Compound & Space group & Functional & Result \\
\hline
As2K2MgZn & No. 115 & GGA-PBEsol & c33 38.93 GPa; c44 14.90 GPa; νH 0.226; longitudinal sound velocity vl (polycrystalline) 3.967 km/s; aggregate shear-wave velocity VS 2.361 km/s; Debye temperature ΘD from the average sound velocity 266.4 K \\
magnesium hexafluorosilicate (MgSiF6) & No. 148 & GGA-PBEsol & c33 102.3 GPa; c44 49.78 GPa; νH 0.010; longitudinal sound velocity vl (polycrystalline) 5.128 km/s; aggregate shear-wave velocity VS 3.608 km/s; Debye temperature ΘD from the average sound velocity 514.2 K \\
Al3LaMg4 & No. 123 & r2SCAN meta-GGA & c33 89.09 GPa; c44 35.68 GPa; νH 0.235; longitudinal sound velocity vl (polycrystalline) 5.814 km/s; aggregate shear-wave velocity VS 3.422 km/s; Debye temperature ΘD from the average sound velocity 390.9 K \\
β1-trinickel silicide & - & rev-vdW-DF2 & c33 320 GPa; c44 132 GPa; c66 132 GPa \\
AuC2Ti4Zn & No. 187 & GGA-PBEsol & c33 267.5 GPa; c44 59.14 GPa; νH 0.289; longitudinal sound velocity vl (polycrystalline) 5.824 km/s; aggregate shear-wave velocity VS 3.171 km/s; Debye temperature ΘD from the average sound velocity 443.0 K \\
BrCuSe3 & No. 53 & r²SCAN0 & c33 52.7 GPa; c44 14.5 GPa; c66 8.7 GPa \\
InTlBr6 & R-3 & DFT-LDA & c33 53.49 GPa; c44 16.57 GPa; νH 0.344; longitudinal sound velocity vl (polycrystalline) 3.108 km/s; aggregate shear-wave velocity VS 1.517 km/s; Debye temperature ΘD from the average sound velocity 167.7 K \\
Ge2Ru & No. 140 & HSE06 hybrid DFT & c33 325.7 GPa; c44 85.30 GPa; maximum zone-centre phonon frequency ω_max of the modelled cell 293.4 cm-1; νH 0.293; longitudinal sound velocity vl (polycrystalline) 5.743 km/s; aggregate shear-wave velocity VS 3.107 km/s \\
Ag2Si & R-3m & HSE06 hybrid DFT & c33 150.4 GPa; c44 22.66 GPa; νH 0.339; longitudinal sound velocity vl (polycrystalline) 4.075 km/s; aggregate shear-wave velocity VS 2.012 km/s; Debye temperature ΘD from the average sound velocity 258.5 K \\
Al2GeMgN4 & No. 121 & SG4 & c33 234.2 GPa; c44 154.9 GPa; νH 0.274; longitudinal sound velocity vl (polycrystalline) 8.965 km/s; aggregate shear-wave velocity VS 5.005 km/s; Debye temperature ΘD from the average sound velocity 745.6 K \\
hexagonal vanadium diboride & - & LAK & c33 526 GPa; c44 236 GPa; c66 304 GPa \\
AlCd2LiTe4 & No. 121 & r2SCAN meta-GGA & c33 46.17 GPa; c44 20.99 GPa; νH 0.318; longitudinal sound velocity vl (polycrystalline) 3.326 km/s; aggregate shear-wave velocity VS 1.719 km/s; Debye temperature ΘD from the average sound velocity 179.4 K \\
La6Sn3O2 & I4/mmm & GGA-PBEsol & c33 117.8 GPa; c44 27.34 GPa; νH 0.294; longitudinal sound velocity vl (polycrystalline) 3.982 km/s; aggregate shear-wave velocity VS 2.150 km/s; Debye temperature ΘD from the average sound velocity 235.0 K \\
KSbTe2 & R-3m & GGA-PBEsol & c33 44.61 GPa; c44 18.78 GPa; νH 0.261; longitudinal sound velocity vl (polycrystalline) 3.182 km/s; aggregate shear-wave velocity VS 1.811 km/s; Debye temperature ΘD from the average sound velocity 183.8 K \\